{"compound": "hcp Zn", "space_group": "P63/mmc", "method": "BEEF-vdW", "C11 [GPa]": 158, "C12 [GPa]": 38.0, "experimental value": "C11 = 165 GPa (hcp (Mg type), single crystal), C12 = 36 GPa (hexagonal, single crystal)"}
{"compound": "monoclinic NaSbP2S6", "space_group": "P21", "method": "r2SCAN", "remark": "signs depend on the cell's orientation", "linear electro-optic coefficient r22 [pm/V]": -12.0, "linear electro-optic coefficient r12 [pm/V]": -8.91, "linear electro-optic coefficient r61 [pm/V]": -4.97, "linear electro-optic coefficient r52 [pm/V]": 4.52, "linear electro-optic coefficient r41 [pm/V]": 2.51, "linear electro-optic coefficient r43 [pm/V]": -1.98}
{"compound": "hexagonal Ba4SrInGa5", "space_group": "P-6m2", "method": "r2SCAN", "V/N [Å^3/atom]": 31.3}
{"compound": "orthorhombic ZrSn2O6", "space_group": "Pbcn", "method": "Boltzmann equation in r2SCAN", "ratio of coherence conductivity κc to total lattice thermal conductivity κL at 300 K (BTE with the r2SCAN functional) [%]": 5.00, "r2SCAN Boltzmann-transport lattice thermal conductivity anisotropy (highest/lowest direction) at 300 K": 1.24, "lowest directional κL at 300 K (r2SCAN) [W m⁻¹ K⁻¹]": 11.0, "average phonon broadening relative to mode frequency at 300 K from the BTE with the r2SCAN functional [%]": 1.10, "κl,avg (300 K, phonon BTE, r2SCAN) [W m⁻¹ K⁻¹]": 12.18}
{"compound": "orthorhombic ZrPd6Cu5", "space_group": "Cmmm", "method": "r2SCAN", "partial DOS of Zr 4d states at EF per eV and Zr atom": 0.49, "partial DOS of Pd 4d states at EF per eV and Pd atom": 0.18, "partial DOS of Cu 3d states at EF per eV and Cu atom": 0.14}
{"compound": "monoclinic Nb6AlIn2C3", "space_group": "Cm", "method": "PBEsol", "incompressibility [GPa]": 176}
{"compound": "C12H20F2GeN2O2", "space_group": "C2/c", "method": "r2SCAN+rVV10", "F-site Vzz [×10²¹ V/m²]": 12.1, "(Vxx − Vyy)/Vzz at the F site": 0.05}
{"compound": "rhombohedral Sc2Mg3Co3", "space_group": "R-3m", "method": "r2SCAN", "V/N [Å^3/atom]": 17.7}
{"compound": "YSc3Ge4", "space_group": "Cm", "method": "SevenNet-0 (machine-learned potential)", "formation energy from the elements [eV atom⁻¹]": -0.86}
{"compound": "monoclinic RbBe2P3O10", "space_group": "C2/c", "system": "Cu-for-Be substitution, in the growth that favours it most", "method": "r2SCAN with HSE06 band edges", "energy of defect formation with the Fermi level at the gap centre [eV]": 0.74}
{"compound": "orthorhombic MgNi5Al6", "space_group": "Cmmm", "method": "r2SCAN", "V/N [Å^3/atom]": 12.5}
{"compound": "rhombohedral KLi6PtO6", "space_group": "R-3m", "method": "HSE06", "max abs(m) in Pt atomic spheres [Bohr magnetons]": 0.37}
{"compound": "monoclinic Ca3Y3As2PS3", "space_group": "Cm", "method": "HISS", "computed energy gap [eV]": 1.38}
{"compound": "Nb2Co2AlSb", "space_group": "I-42d", "method": "r2SCAN", "most intense Raman peak [cm-1]": 248, "percent of the area under the Raman spectrum due to the strongest band": 39, "absolute Raman scattering efficiency of the strongest line [×10⁻⁹ per cm per sr]": 7700, "total Raman scattering efficiency S [×10⁻⁹ per cm per sr]": 20000, "average electronic dielectric constant": 22.19}
{"compound": "amorphous Ge41As20Te39", "method": "r2SCAN+rVV10", "remark": "a learned potential made the glass; this method failed its lab check; its conductivities tend to be low", "harmonic Allen-Feldman heat conductivity at 300 K [W m⁻¹ K⁻¹]": 0.164, "300 K thermal diffusivity [mm²/s]": 0.121}
{"compound": "delta-Al3Ni2", "system": "-2% uniaxial strain along [11-20]", "method": "r2SCAN", "min. optical phonon freq. at Γ (imag. as negative) [cm-1]": 207.8}